DFT (r2SCAN) gives CuIrSi2 (P-6m2) a net spin moment of 0.00 μ_B/atom.

DFT (r2SCAN) gives Ir3Ti4W (I4/mmm) an electron–phonon coupling constant λ of 0.46, a relative contribution of the three lowest phonon branches to λ of 41 %, a superconducting transition temperature of 0.61 K, a superconducting Tc from anisotropic theory of 0.77 K, a McMillan T_c of 0.73 K and an Allen–Dynes T_c of 0.74 K.